Simulation summary

DFT (LDA) predicts that Heusler HfCu2Al [Fm-3m] has a density of states within about 0.2 eV of the Fermi level of 0.292 states/eV per atom and a mean Fermi velocity of 7.779 10⁵ m/s.

r2SCAN+U gives NaFeF6 [P42nm] a mean spins with what they induce (Fe) of 3 μB.

DFT-r2SCAN predicts that CaRuVO6 [P-31c] has an electrons per atom (filled shells, Ru 4d) of 5.5, a band centre from the valence band top (filled shells, Ru 4d) of -4.24 eV, an electrons per atom (filled shells, V 3d) of 2.8, a band centre from the valence band top (filled shells, V 3d) of -4.15 eV, an electrons per atom (filled shells, O 2p) of 4.9 and a band centre from the valence band top (filled shells, O 2p) of -3.04 eV.

DFT-HSE06 predicts that Pb2CaSbBr2Cl [P4/mmm] has a bulk modulus of 32 GPa.

PBEsol+DMFT predicts that Ba3HfTiMnO9 [P3m1] has a computed band gap of 2.7 eV.

DFT-r2SCAN predicts that the (010) Fe5Ir surface [Cmmm] (4.3 Å film) has a mean distance to the nearest neighbour of 2.509 Å, a distance between the film's outermost nuclei of 2.884 Å and a shortest distance between two atoms of 2.509 Å.

r2SCAN+rVV10 gives MnSbTe [P3m1] a volume of 25 Å³/atom.

HSE12 gives SnGe2SiSe8 [P-4] a computed band gap of 3.0 eV.